Computed values

* KPo (No. 194): r2SCAN+rVV10 net moment 0.00 μB per formula unit
* cerium magnesium cobalt germanide (Ce4MgCo6Ge6) (No. 229): DFT-r2SCAN (remark: the magnetic order is undecided) total magnetic moment per formula unit 1.98 μB
* indium titanium iridium oxide (InTiIrO5) (No. 19): r2SCAN+U net magnetic moment 0.00 μB per formula unit
* copper hafnium oxide (Cu2HfO5) (No. 1): DFT-r2SCAN magnetic moment 0.00 μB/formula unit